Crystal & Space group & System & Method & Remark & Result & observed \\
\hline
monoclinic bismuth vanadate (010) on top of trigonal GST (0001) & - & - & r2SCAN+rVV10 with HSE06 band edges & - & valence offset (film less substrate) -2.80 eV & - \\
Na3GdBr3Cl3 & R3 & - & r2SCAN+rVV10 & - & net magnetic moment 0.70 μB/atom & - \\
CoNiSi4 & Pmmn & -3% biaxial strain in the (100) plane & r²SCAN & - & lattice constant a 3.848 Å; lattice constant b 5.183 Å; lattice constant c 7.310 Å; density 5.238 g/cm³; mean distance to the nearest neighbour 2.241 Å; shortest distance from Co to its first shell of neighbours 2.225 Å & - \\
ZrAgAu & I4mm & - & HSE06 & - & lowest optical phonon at the zone centre (negative if imaginary) 108.0 cm⁻¹ & - \\
Y$_{3}$Pt$_{4}$Ge$_{6}$ & P2$_{1}$/m & neutral Pt monovacancy (VPt), lattice site 2e, (x, y, z) = (0.65, 0.25, 0.6), at the Pt-rich chemical potential & r²SCAN & - & unrelaxed formation energy 2.56 eV; change of net moment 0.0 μB & - \\
melt-quenched amorphous Ge$_{28}$Sb$_{16}$Te$_{29}$Se$_{27}$ & - & - & r2SCAN+rVV10 & a learned potential made the glass & harmonic heat capacity (500 K) 0.251 J/(g K); harmonic heat capacity (600 K) 0.252 J/(g K) & - \\
PtSnTe & Pca21 & electrons & r2SCAN + SOC & The undoped crystal's own electrons and holes change the coefficient by 10 μV/K or more up to 10¹⁹ per cm³ at 300 K, up to 10²⁰ at 600 K and up to 10²⁰ at 900 K, and the second set's often at heavier doping and lower temperature too. Those values, of which some even have their sign reversed, hang on the gap, and on giving electrons and holes the same relaxation time. r2SCAN usually makes a gap too narrow. HSE06 gives these bands a gap of 0.17 eV & highest power factor over relaxation time (300 K) 6.7 ×10¹⁰ W/(m K² s); highest power factor over relaxation time (600 K) 25 ×10¹⁰ W/(m K² s); highest power factor over relaxation time (900 K) 51 ×10¹⁰ W/(m K² s) & - \\
Ca$_{2}$Ni$_{2}$Zn & Immm & - & PET-OMat-S (machine-learned potential) & without LO-TO splitting & highest zone-center phonon frequency 229 cm-1 & - \\
Mg$_{8}$AuZn$_{2}$ & Immm & - & r²SCAN & - & unscreened plasma energy of free electrons 6.04 eV; least unscreened plasma energy over polarisations 5.63 eV; lowest plasmon 11.26 eV; plasmonic quality −ε1/ε2 at 633 nm 0.79; sunlight absorbed by an opaque piece 24 %; daylight through a 10 nm film 14 % & - \\
HfV$_{2}$H$_{4}$ & I4$_{1}$/a & - & r²SCAN & metallic, and in good metals electrons carry most of the heat & bulk over shear modulus 2.42; longitudinal sound speed 5.81 km/s; transverse sound speed 3.00 km/s; mean sound speed 3.36 km/s; Debye temperature 498 K; minimum lattice thermal conductivity 1.6 W/(m K) & - \\
ScMgCu & P-62m & - & r²SCAN & - & nearest neighbours (Mg–Cu) 2.60 Å; nearest neighbours (Sc–Cu) 2.86 Å & - \\
Hf2Mn3Ge & R-3m & - & r²SCAN & - & plasma frequency 3.12 eV; rms Fermi velocity 2.82 ×10⁵ m/s; resistivity times mean free path 15.7 ×10⁻¹⁶ Ω m²; lowest plasma frequency 3.02 eV; highest plasma frequency 3.32 eV; resistivity times mean free path along best axis 14.9 ×10⁻¹⁶ Ω m² & - \\
Lu & P63/mmc & - & r2SCAN+D4 & - & elastic constant C33 103 GPa; elastic constant C44 36.6 GPa; elastic constant C66 33.3 GPa & C33 = 80.86 GPa (hcp, single crystal, 300 K), C44 = 26.8 GPa (single crystal), C66 = 27.1 GPa (hcp, single crystal, 300.1 K) \\
Sm$_{3}$Co$_{3}$Ga & Cmcm & - & r²SCAN & 4f moments left out & log moment slope with log volume 1.52; hydrostatic bulk modulus 73.1 GPa & - \\
Lu$_{2}$CoGa$_{3}$ & P-3m1 & - & r²SCAN & - & states at the Fermi level 0.28 per eV per atom & - \\
TiIr3Ga2 & Cmmm & - & r²SCAN & - & states at the Fermi level per eV per atom of its element (Ti 3d) 0.40; states at the Fermi level per eV per atom of its element (Ir 5d) 0.43; states at the Fermi level per eV per atom of its element (Ga 4s) 0.033; states at the Fermi level per eV per atom of its element (Ga 4p) 0.10 & - \\
Y$_{3}$Fe$_{2}$B$_{2}$N$_{3}$ & I4/mmm & - & r²SCAN & - & density of states within about 0.4 eV of the Fermi level 0.255 states/eV per atom; spin polarisation near the Fermi level -3.07 %; largest spin moment on one atom 1.976 μB & - \\
a-Al$_{2}$O$_{3}$/crystalline RuV interface, interfacial oxygen 2 nm⁻² & - & - & r²SCAN & a learned potential made the glass & work function of the parted electrode 4.749 eV; unrelaxed work of separation 2.425 J/m² & - \\
SrZn$_{2}$Si$_{2}$ & P2$_{1}$/m & - & r²SCAN & - & states at the Fermi level 0.14 per eV per atom & - \\
Fr$_{2}$KNiF$_{6}$ & I4/mmm & - & r2SCAN+U & - & theoretical least direct gap 1.25 eV; theoretical band gap with spin-orbit coupling 1.22 eV & - \\
SnPt2Se6 & P-3m1 & +1% biaxial strain in the (0001) plane & rVV10 & - & lowest optical phonon at the zone centre (negative if imaginary) 25.14 cm⁻¹ & - \\
ordered Zr$_{0.75}$Ti$_{0.25}$Si & Pm & - & GGA-PBEsol & - & volume 16.6 Å³/atom & - \\
AgBiS2 & R-3m & - & r2SCAN shifted to the HSE06 gap + SOC & - & theoretical onset above band gap 0.87 eV; onset of direct absorption at 10 per μm 2.36 eV; direct absorption at 589 nm 0.00 per μm; efficiency of an ideal solar cell 0.5 μm thick by direct absorption 9.4 % & - \\
Rh$_{2}$TiAl & Fm-3m & - & r²SCAN & - & reflectance (450 nm) 45 %; reflectance (550 nm) 44 %; reflectance (633 nm) 47 %; reflectance (650 nm) 47 % & - \\